First-principles data

NaCsO (space group P4/nmm) | HSE06 hybrid DFT | calculated direct gap E_g^dir: 3.55 eV | calculated fundamental gap including spin–orbit effects: 3.50 eV
CuBaSi2BS7 (space group P31) | HSE06 hybrid DFT | calculated direct gap E_g^dir: 2.05 eV